Simulation summary

CuGaC4PN3 (space group R3m) / GAM (remark: doubtful: it includes the strain energy of another functional's geometry) / E_mix (ref. CuGaC4N4 and CuGaC4P4, both P-43m): -28.97 meV atom⁻¹